With r²SCAN with HSE06 band edges, we obtain for C on O's site in La2SiO5 (space group P21/c) (site 4e at 0.29 0.07 0.37) an unpaired-electron count n_unp at a net charge of +4 of 0.00, an unpaired-electron count n_unp at a net charge of +3 of 1, an unpaired-electron count n_unp at a net charge of +2 of 0.00, an unpaired-electron count n_unp at a net charge of 0 of 0.00, an unpaired-electron count n_unp at a net charge of -1 of 1 and an unpaired-electron count n_unp at a net charge of -2 of 0.00.

Calculations on tetragonal VTaSr2O6 (space group #87) with r²SCAN+U yield an elastic constant C16 of -2.4 GPa.

Calculations on orthorhombic Au2BaGeTe4 (space group #23) with r²SCAN+rVV10 yield a theoretical density of 7.05 g/cm3.

With r²SCAN+rVV10, we obtain for orthorhombic RuTh3Te2 (space group #63) a max. atomic moment of 0.05 μB, a μ_0M of 0.02 T and a magnitude of the spin polarization at the Fermi level of 4 %.

Calculations on LaAl3Ge (space group I4mm) with DFT-r2SCAN yield a rigidity modulus of 28.5 GPa, a modulus of elasticity in tension of 76.0 GPa, a Poisson ratio of 0.33, a theoretical density of 4.69 g/cm3, a bulk modulus B of 74.6 GPa and a universal anisotropy index A^U of 0.43.

Calculations on Sc5RuGa2 (space group Pbam) with DFT-r2SCAN yield an absorptive part of the interband relative permittivity at 0.5 eV of 48, an absorptive part of the interband relative permittivity at 0.75 eV of 46, an absorptive part of the interband relative permittivity at 1 eV of 36, an absorptive part of the interband relative permittivity at 1.25 eV of 35, an absorptive part of the interband relative permittivity at 1.5 eV of 29 and an absorptive part of the interband relative permittivity at 2 eV of 18.

With MACE-MPA-0+D3(BJ) (machine-learned potential), we obtain for Li3NbSeTe3 (space group R3m) a min. optical phonon freq. at Γ (imag. as negative) of 23.03 1/cm.

Calculations on cubic CdCu4Er (space group #216) with DFT-r2SCAN yield a bare plasma frequency ω_pl of 4.84 eV, a square root of the mean-square Fermi velocity of 5.56 ×10⁵ m/s and a bulk resistivity × electron mean free path of 12.1 ×10⁻¹⁶ Ω m².